Simulation summary

compound & space group & functional & remark & result \\
\hline
beta-AuSe & C2/m & r2SCAN + SOC & The undoped crystal's own electrons and holes change the coefficient by 10 μV/K or more up to 10²⁰ per cm³ at 300 K, up to 10²⁰ at 600 K and up to 10²⁰ at 900 K, and the second set's often at heavier doping and lower temperature too. Those values, of which some even have their sign reversed, hang on the overlap, and on giving electrons and holes the same relaxation time. r2SCAN can close a real gap. HSE06 gives these bands a gap of 0.15 eV & electrical conductivity per relaxation time σ/τ of the undoped material at 300 K 7.0 ×10¹⁸ per Ω m s; electrical conductivity per relaxation time σ/τ of the undoped material at 600 K 12 ×10¹⁸ per Ω m s; electrical conductivity per relaxation time σ/τ of the undoped material at 900 K 19 ×10¹⁸ per Ω m s \\
Sr$_3$SnSe$_4$ & P4/mmm & HSE06 + SOC & - & electrical conductivity per relaxation time σ/τ of the undoped material at 600 K 0.00094 ×10¹⁸ per Ω m s; electrical conductivity per relaxation time σ/τ of the undoped material at 900 K 0.032 ×10¹⁸ per Ω m s \\
Y$_4$TiO$_4$Se$_4$ & C2/m & r2SCAN + SOC & The undoped crystal's own electrons and holes change the coefficient by 10 μV/K or more up to 10¹⁸ per cm³ at 600 K and up to 10²⁰ at 900 K, and the second set's often at heavier doping and lower temperature too. Those values, of which some even have their sign reversed, hang on the gap, and on giving electrons and holes the same relaxation time. r2SCAN usually makes a gap too narrow. HSE06 gives these bands a gap of 1.18 eV & electrical conductivity per relaxation time σ/τ of the undoped material at 300 K 2.5e-05 ×10¹⁸ per Ω m s; electrical conductivity per relaxation time σ/τ of the undoped material at 600 K 0.033 ×10¹⁸ per Ω m s; electrical conductivity per relaxation time σ/τ of the undoped material at 900 K 0.42 ×10¹⁸ per Ω m s \\
trigonal Se & - & r2SCAN + SOC & The undoped crystal's own electrons and holes change the coefficient by 10 μV/K or more up to 10¹⁸ per cm³ at 900 K, and the second set's often at heavier doping and lower temperature too. Those values hang on the gap, and on giving electrons and holes the same relaxation time. r2SCAN usually makes a gap too narrow. HSE06 gives these bands a gap of 1.54 eV & electrical conductivity per relaxation time σ/τ of the undoped material at 600 K 0.00051 ×10¹⁸ per Ω m s; electrical conductivity per relaxation time σ/τ of the undoped material at 900 K 0.026 ×10¹⁸ per Ω m s \\